Calculated properties

Within r2SCAN meta-GGA, Hf2Co2Pd intermetallic [P4/mbm] is found to have a DOS at the Fermi level of 0.57 per eV per atom.
Within r2SCAN meta-GGA, PrSn2 intermetallic [Cmmm] is found to have a bare conduction-electron plasma energy Ep of 4.38 eV, a minimum principal-axis bare plasma energy ħω_p,min of 3.57 eV, a lowest plasmon energy of 13.51 eV, a localized surface plasmon resonance quality factor −ε1/ε2 at 633 nm of 0.19, a percentage of solar radiation absorbed by an opaque slab of 40 % and a visible transmittance T_vis at a film thickness of 10 nm of 26 %.